Computed values

With hybrid DFT (HSE06), we obtain for rhombohedral Mg2SbI (R-3m) a computed energy gap of 0.34 eV.

Calculations on orthorhombic Ca2SiS4 (Pnma) with r2SCANh yield a computed minimum direct energy gap of 4.22 eV, a density ρ of 2.27 g cm⁻³ and a formation energy ΔE_cp relative to the most competing phases of -42 meV/atom.

With DFT-PBEsol, we obtain for PtCuAl4 (I422) an average DOS within approximately ±0.2 eV of the Fermi level of 0.383 states/eV per atom, an orientationally averaged unscreened plasma frequency of 6.834 eV, an intraband plasma frequency ω_p (E ∥ ab) of 7.082 eV, a Drude plasma frequency for light polarized along c of 6.311 eV, a directionally averaged resistivity–mean free path product of 9.632 10⁻¹⁶ Ω m² and a basal-plane resistivity scaling figure of merit (ρ_0λ) of 9.328 10⁻¹⁶ Ω m².

Calculations on rock-salt LuS (-1% biaxial strain in the (110) plane) with PET-OMat-S (machine-learned potential) yield a strain energy of 1.698 meV/atom and a mean biaxial stress (tension positive) of -1.457 GPa.

With DFT (r2SCAN), we obtain for SrCdGeS4 (I-4) a formation enthalpy of -1.13 eV per atom.

Calculations on orthorhombic CeZrAs4 (Pmc2_1) with DFT (r2SCAN) yield a volume per atom of 21.1 Å³ per atom.

With HSEsol, we obtain for Ba2SnBr3Cl3 (P212121) a computed energy gap of 4.38 eV.

With DFT (r2SCAN), we obtain for orthorhombic CaPbSn (Cmcm) a density ρ of 6.95 g cm⁻³, a formation energy ΔE_cp relative to the most competing phases of 77 meV/atom, a cohesion energy of 3.17 eV per atom and a total DOS at the Fermi energy of 0.50 per eV per atom.